Simulation summary

melt-quenched amorphous Zr0.4La0.38Ba0.15Ge0.07O1.66 by r2SCAN+rVV10 (remark: a learned potential made the glass) => optical dielectric constant 4.04, static dielectric constant (electronic + ionic) 20.2
melt-quenched amorphous Ge30Se32Te38 by r2SCAN+rVV10 (remark: a learned potential made the glass) => optical dielectric constant 10.6, static dielectric constant (electronic + ionic) 17.5